DFT results

Task: estimate the HSE06 result for the (100) surface of Nb9VO25 in I-4 (ending in half a plane of O over NbO2, from the bulk band edges).
Answer: E_vac − E_VBM 8.29 eV

Task: estimate the HSE06 result for the rhombohedral ZnAlPS (11-20) surface in R3m, no. 160 (terminated by ZnAlPS over ZnAlPS, from the bulk band edges).
Answer: E_vac − E_VBM 6.32 eV